Compound; Symmetry; Method; Remark; Result
monoclinic Mo3WN4; C2/m; SevenNet-0 (machine-learned potential); -; "unit cell volume 163.9 Å³; number of atoms in the cell 16"
Ir2PdGe; P4/mbm; r²SCAN; -; unit cell volume (Z = 2) 116.1 Å³
tetragonal WZnO4; I41/a; HSE06; -; unit cell volume (24 atoms) 280.5 Å³
orthorhombic TaNd3O7; Cmcm; r²SCAN; -; "unit cell volume 631.8 Å³; number of formula units Z 4"
orthorhombic CuPdCo; Imm2; HSE06; doubtful: it relaxed to a cell whose proportions differ from the given one's by over 8%; "unit cell volume 80.50 Å³; number of atoms in the cell 6; volume per atom 13.42 Å³"
orthorhombic Al4CuPdCa2; Amm2; N12; -; "unit cell volume (16 atoms) 296.7 Å³; volume per atom 18.54 Å³"
EuNi2Si2; I4/mmm; PBE; -; "unit cell volume 157.6 Å³; number of formula units Z 2; volume per atom 15.76 Å³"
orthorhombic Au2BaSiTe4; I222; WC; -; "unit cell volume 499.6 Å³; number of formula units Z 2; volume per atom 31.23 Å³"
monoclinic SnSi5Ge6; Cm; MACE-MPA-0 (machine-learned potential); -; "unit cell volume 546.3 Å³; number of formula units Z 2"
LBO (LiB3O5); -; optB86b-vdW; -; "unit cell volume 322.6 Å³; number of atoms in the cell 36"
ZrHfO4; P21/m; PET-MAD-S 1.6 (machine-learned potential); -; unit cell volume (12 atoms) 134.4 Å³
hexagonal WP; P63/mmc; PBEsol; -; unit cell volume (Z = 2) 69.89 Å³